Computed values

Formula; Space group; Method; Longest distance from Al to its first shell of neighbours [Å]
InAlPAs; #25; PBEsol; 2.459